First-principles data

Crystal & Symmetry & Theory & Result \\
\hline
Ca3LaPt8 & P3m1 & r2SCAN meta-GGA & density of electronic states at ε$_{F}$ 0.57 per eV per atom \\
LiNiAsO$_{4}$ & Imma, no. 74 & r2SCAN+U & electron effective mass m* 0.43 m₀ \\